First-principles data

crystal	space group	system	method	remark	result
La8GaGe2	C2/m	-	r²SCAN	-	magnetisation μ_0M 0.086 T; spin polarization ratio at the Fermi level 8 %
CaSc2Te4	P2/m	electrons	r2SCAN + spin-orbit coupling	The undoped crystal's own electrons and holes change the coefficient by 10 μV/K or more up to 10¹⁸ per cm³ at 300 K, up to 10¹⁹ at 600 K and up to 10²⁰ at 900 K, and the second set's often at heavier doping and lower temperature too. Those values hang on the gap, and on giving electrons and holes the same relaxation time. r2SCAN usually makes a gap too narrow. HSE06 gives these bands a gap of 0.54 eV	S at carrier concentration 1e+18 cm⁻³ and T = 300 K -396 uV/K; S at carrier concentration 1e+19 cm⁻³ and T = 300 K -268 uV/K; S at carrier concentration 1e+20 cm⁻³ and T = 300 K -116 uV/K; S at carrier concentration 1e+21 cm⁻³ and T = 300 K -40 uV/K
tetragonal InAuSb2	P-4m2	-	r²SCAN	-	lowest ω_opt(Γ) (< 0 if imaginary) 21.94 cm-1
rhombohedral Mg3NbFe8	R3m	-	r²SCAN	-	ΔE_f 0.1 eV/atom
orthorhombic Cd2ZnO3	Imm2	(100)-oriented surface, top layer Cd2ZnO3, then Cd2ZnO3, from the bulk band edges	HSE06	-	surface EA 5.2 eV
orthorhombic Ge3Pb5	Fmm2	-	HSE06	-	computed bandgap energy 0.0 eV
monoclinic InGeF7	P21	at 600 K	r²SCAN	-	median free path ℓ of the phonons that carry heat 3.2 nm; median group velocity v_g of the heat carriers 2.6 km s⁻¹; median phonon lifetime (heat-carrying modes) 1.2 ps
rhombohedral Rb2KAu3Bi2	R-3m	-	r2SCAN+rVV10 shifted to the HSE06 gap	-	long-wavelength index of refraction 3.25; clamped-ion dielectric permittivity ε(∞) 10.5; index of refraction at 589 nm 4.76; birefringence Δn at long wavelengths 0.204; birefringence (λ = 589 nm) 0.193; photon energy at which the direct absorption coefficient reaches 1 μm⁻¹ 1.67 eV
monoclinic ScV2O6	Cm	-	r2SCAN+U	-	electron effective mass 4.60 m_0
hexagonal Sc10Sn3Bi3	P-62m	-	r²SCAN	-	ΔE_f -0.7 eV/atom
CuAu-ordered Ga0.5Al0.5As	P-4m2	electron carriers	r2SCAN + spin-orbit coupling	-	largest ratio of power factor to scattering time at 300 K with a thermopower of at least 100 μV/K in magnitude 4.6 ×10¹⁰ W/(m K² s); largest ratio of power factor to scattering time at 600 K with a thermopower of at least 100 μV/K in magnitude 29 ×10¹⁰ W/(m K² s)
tetragonal LaPtAlGe2	I4mm	-	r²SCAN	-	density of states at the Fermi energy 0.38 per eV per atom